| compound | symmetry | method | remark | result |
|---|---|---|---|---|
| AlPSe$_4$ | #82 | r²SCAN | - | cell volume 321.0 Å³; number of atoms in the cell 12; volume per atom 26.75 Å³ |
| Fe$_3$B$_5$ | #11 | r²SCAN | - | cell volume (Z = 2) 122.4 Å³ |
| ScZr$_2$Zn$_6$ | #191 | TM | doubtful: the cell isn't fully relaxed | cell volume 149.8 Å³; number of atoms in the cell 9 |
| T′-phase La$_2$CuO$_4$ | - | r2SCAN+U+rVV10 | - | cell volume 199.5 Å³; number of atoms in the cell 14 |
| ZnIn$_2$SnSb$_4$ | #42 | SOGGA | - | cell volume (Z = 4) 1039 Å³ |
| Ti$_2$Ir$_3$Pt$_3$ | #47 | r²SCAN | - | cell volume (Z = 1) 116.7 Å³; volume per atom 14.59 Å³ |
| La2Ti3O9 | C2/m | r²SCAN | - | cell volume (Z = 4) 699.4 Å³ |
| NbMnPd$_6$ | #123 | HSE06 | - | cell volume 120.9 Å³; number of atoms in the cell 8; volume per atom 15.11 Å³ |
| monoclinic Cr5Te8 | C2/m | PBEsol | - | cell volume 619.9 Å³; number of formula units Z 2; volume per atom 23.84 Å³ |
| Ac$_2$ZnHg | #225 | r²SCAN | - | cell volume 502.7 Å³; number of formula units Z 4 |
| TiF$_2$ | #194 | optB86b-vdW | - | cell volume 69.78 Å³; number of atoms in the cell 6 |
| MgGaAlO4 | Imma | r²SCAN | - | cell volume 269.9 Å³; number of formula units Z 4; volume per atom 9.640 Å³ |
| Ge$_2$CO$_6$ | #21 | r2SCAN+D3(BJ)-ATM | - | cell volume (Z = 2) 232.9 Å³ |
| chalcopyrite LiGaTe$_2$ | - | HSE06+D3 | - | cell volume (Z = 4) 446.2 Å³ |
| Cd$_2$OTe | #62 | PBEsol | - | cell volume (Z = 4) 354.7 Å³ |
| AgGaTe$_2$ | #38 | PET-MAD-S 1.6 (machine-learned potential) | - | cell volume (32 atoms) 1002 Å³ |
| Cs2SnClBr5 | I4mm | PET-OMAD-S+D3(BJ) (machine-learned potential) | - | cell volume 567.4 Å³; number of formula units Z 2 |
| VPd$_{11}$ | #65 | MEAM (force field) | - | cell volume 351.3 Å³; number of formula units Z 2 |
| TiV$_2$O$_6$ | #8 | r2SCAN+U | - | cell volume (18 atoms) 196.7 Å³; volume per atom 10.93 Å³ |
| Al$_3$Ga$_3$P$_2$As$_4$ | #8 | PET-OMat-S (machine-learned potential) | - | cell volume (Z = 2) 544.2 Å³; volume per atom 22.68 Å³ |
| HgBeS$_2$ | #186 | PBEsol | - | cell volume 153.8 Å³; number of atoms in the cell 8 |
| Y$_2$Zn$_2$Al | #127 | r²SCAN | - | cell volume (Z = 2) 216.4 Å³ |
| Tl5Ca3Cl12 | P-62m | r2SCAN+rVV10 | - | cell volume (20 atoms) 564.0 Å³ |
| SnGe2Se3 | Cm | PBEsol | - | cell volume 288.2 Å³; number of atoms in the cell 12; volume per atom 24.02 Å³ |
| Ti$_2$NbC$_2$N | #71 | r²SCAN | - | cell volume 123.8 Å³; number of formula units Z 2; volume per atom 10.32 Å³ |
| Pt4TeS3 | I-42m | PET-OMAD-S (machine-learned potential) | - | cell volume 324.1 Å³; number of formula units Z 2 |
| AuCd$_5$ | #189 | r2SCAN+SOC | - | cell volume (6 atoms) 120.2 Å³ |
| GaAlNAs | #156 | PET-MAD-S 1.6 (machine-learned potential) | - | cell volume 64.25 Å³; number of atoms in the cell 4; volume per atom 16.06 Å³ |
| PtHg2 | P4/mmm | RPBE | - | cell volume (Z = 1) 71.91 Å³ |
| (SBr$_3$)(BBr$_4$) | #7 | r2SCAN+rVV10 | - | cell volume 551.5 Å³; number of atoms in the cell 18; volume per atom 30.64 Å³ |
| GdHg | Pm-3m | PBEsol | - | cell volume 50.30 Å³; number of formula units Z 1 |
| Zn$_3$CdSi$_4$As$_6$Sb$_2$ | #1 | r²SCAN | - | cell volume 377.0 Å³; number of formula units Z 1 |